CdHgS2 (space group Fdd2) by HSE06 => unit cell volume 826.1 Å³, number of formula units Z 8, volume per atom 25.81 Å³
Ge5PbSi4 (space group #160) by PBE => volume of the conventional unit cell (hexagonal axes) 736.8 Å³, number of atoms in the cell 30